[r²SCAN] BaAgCu₃Se₃ (No. 63): atomic volume = 21.6 Å³/atom
[GGA-PBE] (0001)-oriented Y₂O₃ surface (No. 167), 5.0 Å slab: surface electron affinity = 1.36 eV; vs observed: Y2O3 (Ia-3): surface electron affinity 1.84 eV
[r2SCAN+rVV10] Cs₂S₂O₈ (No. 12): enthalpy of formation = -1.60 eV per atom
[LDA] ordered Na₀.₅Li₀.₅Si (No. 15): theoretical density = 1.82 g/cc